DFT results

rhombohedral In2ZnMg (R3m); r2SCAN meta-GGA; G 16.9 GPa; elastic modulus 45.3 GPa; Poisson's ratio ν 0.34; theoretical density 6.00 g/cm^3; bulk modulus B 47.1 GPa; elastic anisotropy (universal index) 0.37
tetragonal W5V4Nb (P4/mmm); r2SCAN meta-GGA; G 62.1 GPa; elastic modulus 172 GPa; Poisson's ratio ν 0.39; theoretical density 13.5 g/cm^3; bulk modulus B 254 GPa; elastic anisotropy (universal index) 0.69
monoclinic Ba5B4O10F2 (C2/c); r2SCAN meta-GGA; G 25.9 GPa; elastic modulus 69.0 GPa; Poisson's ratio ν 0.33; theoretical density 4.87 g/cm^3; bulk modulus B 67.3 GPa; elastic anisotropy (universal index) 0.29
tetragonal Al3ZnTi4 (P4/mmm); r2SCAN meta-GGA; G 76.3 GPa; elastic modulus 188 GPa; Poisson's ratio ν 0.24; theoretical density 4.40 g/cm^3; bulk modulus B 118 GPa; elastic anisotropy (universal index) 0.99
orthorhombic Al2Co3B2 (Cmmm); r2SCAN meta-GGA; G 124 GPa; elastic modulus 310 GPa; Poisson's ratio ν 0.25; theoretical density 6.20 g/cm^3; bulk modulus B 205 GPa; elastic anisotropy (universal index) 0.19
orthorhombic Ga2InZnSr (Imm2); r2SCAN meta-GGA; G 34.8 GPa; elastic modulus 86.1 GPa; Poisson's ratio ν 0.24; theoretical density 6.10 g/cm^3; bulk modulus B 54.2 GPa; elastic anisotropy (universal index) 0.07
monoclinic Au2La3As4 (C2/m); r2SCAN+rVV10; G 26.8 GPa; elastic modulus 71.3 GPa; Poisson's ratio ν 0.33; theoretical density 8.32 g/cm^3; bulk modulus B 68.1 GPa
CdIn2S4 (Fd-3m); r2SCAN meta-GGA; G 24 GPa; elastic modulus 66 GPa
NbMnCo4 (F-43m); r2SCAN meta-GGA; G 75.7 GPa; elastic modulus 200 GPa; Poisson's ratio ν 0.32; theoretical density 8.57 g/cm^3; bulk modulus B 187 GPa; elastic anisotropy (universal index) 0.95
monoclinic Ga3InBa2 (Cm); r2SCAN meta-GGA; G 27.6 GPa; elastic modulus 66.2 GPa; Poisson's ratio ν 0.20; theoretical density 6.01 g/cm^3; bulk modulus B 36.2 GPa; elastic anisotropy (universal index) 0.61
ScV2O6 (Cm); r2SCAN+U; G 33 GPa; elastic modulus 80 GPa
monoclinic Mn2Te3Se (Pm); r2SCAN+rVV10; G 15.2 GPa; elastic modulus 40.2 GPa; Poisson's ratio ν 0.32; theoretical density 6.35 g/cm^3; bulk modulus B 34.1 GPa; elastic anisotropy (universal index) 2.2
LiScS2 (R-3m); r2SCAN meta-GGA; G 39.4 GPa; elastic modulus 96.6 GPa; Poisson's ratio ν 0.23; theoretical density 2.69 g/cm^3; bulk modulus B 57.6 GPa; elastic anisotropy (universal index) 0.55
4H-Mn2SrBaO6; r2SCAN+U; G 86.7 GPa; elastic modulus 215 GPa; Poisson's ratio ν 0.24; theoretical density 5.86 g/cm^3; bulk modulus B 137 GPa; elastic anisotropy (universal index) 0.13
rock-salt ScBi (Fm-3m); GGA-PBEsol; G 33 GPa; elastic modulus 85 GPa
cubic RuNb3 (Pm-3n); r2SCAN meta-GGA; G 78.9 GPa; elastic modulus 211 GPa; Poisson's ratio ν 0.34; theoretical density 9.28 g/cm^3; bulk modulus B 219 GPa; elastic anisotropy (universal index) 0.96
monoclinic Hg3O2Cl2 (P21/c); r2SCAN meta-GGA; G 14.3 GPa; elastic modulus 39.7 GPa; Poisson's ratio ν 0.39; theoretical density 8.43 g/cm^3; bulk modulus B 60.1 GPa; elastic anisotropy (universal index) 0.66; vs measured: density 8.53 g/cm³ (monoclinic, black form)
monoclinic WSrN3 (C2/m); r2SCAN meta-GGA; G 51 GPa; elastic modulus 131 GPa
cubic Ti4Sb3 (I-43d); r2SCAN meta-GGA; G 62.8 GPa; elastic modulus 158 GPa; Poisson's ratio ν 0.26; theoretical density 6.73 g/cm^3; bulk modulus B 109 GPa; elastic anisotropy (universal index) 0.12
orthorhombic NbO5As (P212121); r2SCAN meta-GGA; G 42.5 GPa; elastic modulus 101 GPa
BaCdOS (P63mc); r2SCAN meta-GGA; G 22.1 GPa; elastic modulus 58.6 GPa; Poisson's ratio ν 0.33; theoretical density 5.17 g/cm^3; bulk modulus B 54.7 GPa; elastic anisotropy (universal index) 0.15
rhombohedral TiPbS2 (R-3m); r2SCAN+rVV10; G 20 GPa; elastic modulus 54 GPa
tetragonal ZnAgCu (P4/nmm); r2SCAN meta-GGA; G 34.5 GPa; elastic modulus 94.5 GPa; Poisson's ratio ν 0.37; theoretical density 9.30 g/cm^3; bulk modulus B 120 GPa; elastic anisotropy (universal index) 5.3
CsTh2Te3 (P63/mmc); r2SCAN meta-GGA; G 15 GPa; elastic modulus 38 GPa